Task: estimate the r²SCAN+D3(BJ) result for C2H2N6O4 (P2_1/c, #14) (at 4 GPa).
Answer: distance from carbon to the furthest atom in its first coordination sphere 1.431 Å and volumetric strain -14.11 %